DFT results

Sb2O(SO4)(TeO3) [P-1], holes / r2SCAN with spin–orbit coupling / Seebeck coefficient at 900 K (doping 1e+18 per cm³) 740 μV/K / Seebeck coefficient at 900 K (doping 1e+19 per cm³) 542 μV/K / Seebeck coefficient at 900 K (doping 1e+20 per cm³) 345 μV/K / Seebeck coefficient at 900 K (doping 1e+21 per cm³) 159 μV/K